Simulation summary

| Crystal | Space group | System | Theory | Remark | Result |
|---|---|---|---|---|---|
| Ca3Ir(CN)3 | P63/m | holes | HSE06+SOC | - | maximum PF/τ at 300 K 25 ×10¹⁰ W/(m K² s); maximum PF/τ at 600 K 28 ×10¹⁰ W/(m K² s); maximum PF/τ at 900 K 25 ×10¹⁰ W/(m K² s) |
| Ta-Nb-Ru compound Ta<sub>5</sub>NbRu<sub>2</sub> | I4/mmm | - | HISS | - | isotropic aggregate V<sub>P</sub> 5.279 km/s; v<sub>t</sub> (polycrystal) 2.860 km/s; Debye temperature (elastic) 371.9 K |
| BaCa2MgCu | P4/mmm | - | DFT (r2SCAN) | - | real part ε<sub>1</sub> of the complex permittivity for 633 nm light -6.7; ε″(633 nm) 10 |
| FeTi2O5 | Cmcm | at 300 K | r2SCAN+U | - | κ<sub>lat</sub> 7.7 W/(m·K); lattice thermal conductivity without isotope scattering 7.8 W/(m·K); κ<sub>lat</sub> (grain size 100 nm) 4.9 W/(m·K); phonon thermal diffusivity D<sub>ph</sub> 2.9 mm²/s; volumetric heat capacity at constant volume 2.70 MJ/(m³ K); specific-heat-weighted anharmonic phonon linewidth in percent of frequency 3.1 |
| GeSbTe<sub>3</sub> | R-3 | - | r2SCAN+rVV10 shifted to the HSE06 gap | - | refractive index at 589 nm (E ⊥ c) 4.78; refractive index along the c axis at 589 nm 4.68 |
| Ca3Sc2Ge3O12 | Ia-3d | - | DFT (r2SCAN) | - | Fröhlich polaron constant α of conduction electrons 1.88; electron polaron binding energy 140 meV; polaron effective mass m*<sub>p</sub> (electron) 0.68 m_e; effective LO phonon energy ħω_LO 72 meV |
| La-Pd-Zn-Al compound La<sub>2</sub>Pd<sub>4</sub>Zn<sub>3</sub>Al | P-4m2 | - | DFT (r2SCAN) | - | size of the Al NMR quadrupolar coupling C<sub>Q</sub> 3.20 MHz; highest NQR transition frequency for Al 0.960 MHz |
| MgCdSTe | P3m1 | [0001] axis strained uniaxially by +0.5% | HSEsol | without LO-TO splitting | highest Γ-point phonon frequency 351 cm-1 |
| C<sub>10</sub>H<sub>22</sub>Cl<sub>4</sub>Se<sub>2</sub>Sn | C2/c | at a pressure of 1 GPa | rVV10 | doubtful | hole effective mass (harmonic mean over directions) 5.197 m_e |
| Zr-Fe-Pd compound Zr<sub>6</sub>Fe<sub>2</sub>Pd | Immm | - | DFT (r2SCAN) | - | 4d orbital population per Zr atom (occupied states) 3.1; centre of gravity of the occupied Zr 4d states with respect to the Fermi energy -1.83 eV; 3d orbital population per Fe atom (occupied states) 6.9; centre of gravity of the occupied Fe 3d states with respect to the Fermi energy -2.05 eV; 4d orbital population per Pd atom (occupied states) 9.2; centre of gravity of the occupied Pd 4d states with respect to the Fermi energy -3.79 eV |
| MgTiO<sub>3</sub>(10−14) covered by Rh(111) | - | - | r2SCAN+rVV10 | - | equilibrium interfacial distance d<sub>0</sub> 1.70 angstrom |
| RhPt14Sb | Cmmm | - | DFT (r2SCAN) | - | avg. Bader vol. (Rh) 14.2 Å^3; avg. Bader vol. (Pt) 15.9 Å^3; avg. Bader vol. (Sb) 14.5 Å^3 |